1. Sc2TiAs3 (P-3m1): PBEsol+DMFT coefficient of the T-linear term in the electronic heat capacity 7.554 mJ/(mol K²)
2. Sc2Au8Zn (Immm): DFT-r2SCAN E above hull 55 meV per atom, cohesive energy of the solid 3.86 eV atom⁻¹, DOS at the Fermi level 0.36 per eV per atom, Sommerfeld constant without mass enhancement 9.2 mJ/(mol K²), crystallographic density D_x 14.51 g/cm^3, DFT+SOC formation energy -0.515 eV atom⁻¹
3. Ce4SiBr6 (Pbam): r2SCAN+U E above hull 0.0 meV per atom, DOS at the Fermi level 0.31 per eV per atom, Sommerfeld constant without mass enhancement 7.9 mJ/(mol K²), crystallographic density D_x 4.08 g/cm^3
4. Pd3Au2Ga2 (C2/m): PBEsol+DMFT coefficient of the T-linear term in the electronic heat capacity 5.229 mJ/(mol K²)